DFT results

WZrSTe₃ in P3m1, No. 156 was studied in rev-vdW-DF2, where its lowest zone-centre optic mode frequency (negative when imaginary) equals 25.06 cm-1.